First-principles data

1. CrRu (space group Pm3̄m): PBEsol (remark: other calculations of this phase find no net moment) net moment per formula unit 1.80 μB
2. La₂MnRh₃Sn₄ (space group P4̄m2): r2SCAN net moment per formula unit 0.00 μB
3. MoS (space group P6₃/m): r²SCAN+D4 net moment per formula unit 0.00 μB
4. Zr₆RuSn₂ (space group P6̄): r2SCAN net moment per formula unit 0.00 μB
5. Pd₂AuZn (space group P4/mmm): r2SCAN net moment per formula unit 0.00 μB
6. MnCo₂Ga₃ (space group P3̄m1): r2SCAN net moment per formula unit 4.95 μB
7. Ti2FeAl3 (space group R-3m): PBEsol net moment per formula unit 1.24 μB
8. LiFe₂Ir₂P₁₂ (space group C2/m): r2SCAN net moment per formula unit 0.00 μB
9. CsYSc₃Ru₃Sn (space group I4̄m2): r2SCAN net moment per formula unit 0.00 μB
10. Pr₃Zn₁₁ (space group Immm): PBE (remark: 4f moments left out) net moment per formula unit 0.00 μB
11. La₂W₃O₁₂ (space group C2/c): r2SCAN net moment per formula unit 0.00 μB
12. millerite (NiS): r²SCAN0 (remark: in its own antiferromagnetic order) net moment per formula unit 0.00 μB
13. As2Te3 (space group P21/m): HSE06+D3 net moment per formula unit 0.00 μB
14. Hg3PuSe2Cl6 (space group C2/m): r²SCAN+rVV10 net moment per formula unit 0.00 μB
15. merenskyite (PdTe₂): optB86b-vdW net moment per formula unit 0.00 μB
16. Heusler Co₂MnSn: r2SCAN net moment per formula unit 5.2 μB
17. Mg₂HgMnTe₄ (space group P3m1): HSE06 (remark: not the ground state) net moment per formula unit 5.00 μB
18. LaCoThS₅ (space group Cc): r²SCAN+rVV10 (remark: the magnetic order is undecided) net moment per formula unit 0.00 μB
19. BaSrPb (space group Pmc21): r²SCAN+rVV10 net moment per formula unit 0.00 μB
20. Ba₂Be₂Al₂O₇ (space group P312): r2SCAN net moment per formula unit 0.00 μB
21. NaCoVF₆ (space group P321): r2SCAN (remark: another spin order may be lower) net moment per formula unit 1.00 μB
22. LiFeWO4Cl (space group P21/m): r²SCAN+U net moment per formula unit 0.00 μB
23. Sr₂BN₂(N₃) (space group R3̄m): r2SCAN net moment per formula unit 0.00 μB
24. BaMnB₂O₅ (space group P2₁/c): r²SCAN+U net moment per formula unit 0.00 μB
25. KVO2 (space group Pbca): r²SCAN+U (remark: the magnetic order is undecided) net moment per formula unit 2.0 μB
26. chalcopyrite CuGaS₂ (space group I4̄2d): HSEsol net moment per formula unit 0.00 μB
27. LaNiGe₃ (space group I4mm): r2SCAN net moment per formula unit 0.00 μB
28. CdZnGe₂N₄ (space group I4̄): r2SCAN net moment per formula unit 0.00 μB
29. TlS₂O₆F₂ (space group P3̄): r²SCAN+rVV10 net moment per formula unit 0.00 μB
30. HfRh₃ (space group Pm3̄m): r2SCAN net moment per formula unit 0.00 μB
31. TaFe₄Zn (space group F4̄3m): HSE06 net moment per formula unit 9.63 μB
32. N₂O (space group Pnma): rev-vdW-DF2 net moment per formula unit 0.00 μB